- GeO2, doped with 10^15.6 cm⁻³ Al, grown at 1000 °C with anion share 1 and 10^0 bar of hydrogen, annealed at 1000 °C: HSE (33% exact exchange) with charged-cell correction (remark: hydrogen from H2 or its compound with the anion, whichever gives it the lower chemical potential) acceptor level 0.692 eV
- strontium titanate (SrTiO3) (space group R-3c): a calculation of effective masses (r2SCAN on HSE06's structure, without spin-orbit coupling) mean hole mass in r2SCAN 1.90 mₑ, density-of-states mass of the electrons 2.30 mₑ, electron mass in the lightest direction 0.69 mₑ, electron mass in the heaviest direction 0.69 mₑ, electrons' distance to the next band at their edge 0.00 eV, density-of-states mass of the holes 6.07 mₑ; vs experimental value: SrTiO3 (phase not stated): electron mass = 5.1 m_e (7.5e+19 carriers per cm³, 4.2 K, density-of-states, all ellipsoids, n-type hydrogen-reduced, magnetic susceptibility)
- rocksalt hafnium carbide: PBEsol bulk modulus 255 GPa; vs experimental value: bulk modulus = 242 GPa (B1 NaCl, 298 K)
- Ni3PtH (space group Pm-3m): r²SCAN largest atomic moment 0.60 μB, magnetisation 0.48 T, size of the spin polarisation at Fermi level 64 %, lead of parallel spins over the best other order 24 meV per magnetic atom
- Lu2CdSe4 (space group Fd-3m): PBEsol hole mass (harmonic mean over directions) 0.282 m_e
- SnWO4 (space group I41md): PBE formation energy -1.7 eV per atom; vs experimental value: SnWO4 (phase not stated): formation enthalpy = -1163 kJ/mol (298 K)
- CsSbAsF7 (space group P-1): r²SCAN formation energy -2.5 eV per atom
- RuOsTe4 (space group P2/m): mBJ theoretical excess of the least direct gap over the band gap in mBJ 0.43 eV
- Tl4GeTe3 (space group Cc): HSE06 theoretical band gap 0.7 eV
- ordered In0.5Ga0.5Se (space group P-3m1), 2D form, thickness of 2 layers: PBE+D3(BJ) cleavage energy 0.3 J/m²
- PbMg2N2 (space group P-3m1), constrained to the CaMg2N2 lattice: CHGNet 0.3.0+D3(BJ) (machine-learned potential) lowest optical phonon at the zone centre (negative if imaginary) 109.4 cm⁻¹
- K2TiO2F2 (space group Imm2): r2SCAN+rVV10 theoretical least direct gap 3.26 eV
- LaCo2Ge2 (space group I4/mmm): PBE volume 17 Å³ per atom
- RhTa3 (space group Pm-3m): PBE density of states within about 0.2 eV of the Fermi level 1.154 states/eV per atom, mean Fermi velocity 3.679 10⁵ m/s
- Ti2CO (space group R-3m), constrained to the Ti2CN lattice: r²SCAN density of states within about 0.2 eV of the Fermi level 0.397 states/eV per atom, mean Fermi velocity 4.913 10⁵ m/s, Drude plasma energy (mean over directions) 5.825 eV, Drude plasma energy (in the basal plane) 6.676 eV, Drude plasma energy (along c) 3.558 eV, resistivity times mean free path, ρλ (mean over directions) 8.876 10⁻¹⁶ Ω m²
- LuTa2B6 (space group P6/mmm): r²SCAN volume 10 Å³ per atom